Computed values

With hybrid DFT (HSE06), we obtain for BiScO4 in P4/m, No. 83 a calculated minimum direct band gap of 2.47 eV.

Calculations on Cu2HgSiS4 in I-42m, No. 121 with DFT (r2SCAN) (remark: signs depend on the cell's orientation) yield a d14 coefficient of -15.0 pC/N and a d36 coefficient of -1.2 pC/N.

With DFT (r2SCAN), we obtain for a (100) slab of WBe22 in Fd-3m, No. 227 (outermost layer Be, subsurface 4 Be and, on the other side, outermost layer 4 Be, subsurface 2 Be) a mean surface energy γ of 2.51 J/m² and an azimuthally averaged mean surface stress (tensile > 0) of 1.6 N/m.

With DFT (PBEsol), we obtain for the (110) surface of TaMn in Pm-3m (no spin) a γ_surf of 3.23 J/m².

Calculations on NbCoGe in F-43m (at 300 K) with DFT (r2SCAN) yield a frequency ω at which the normalized cumulative κL of 100 nm grains reaches 50% of 154 1/cm and a frequency ω at which the normalized cumulative κL of 100 nm grains reaches 90% of 228 1/cm.

With DFT (r2SCAN), we obtain for Na4OsO5 in I4, No. 79 a mean local plus induced spin moment per Os atom of 2 Bohr magnetons.

With the Boltzmann equation for a metal (r²SCAN, scaled by Ziman's formula, with PBEsol's spin-orbit correction), we obtain for Zr6PtBi2 in P-62m a phonon-limited resistivity at 77 K from the Ziman formula (r2SCAN, including any spin-orbit correction) of 9.49 micro-ohm cm.

Calculations on a (110) slab of MgNb2O4 in Pbcm, No. 57 (outermost layer Nb2O, subsurface 3 O) with DFT (r2SCAN) yield a half the trace of the surface stress tensor (tensile positive) of 3.1 N/m.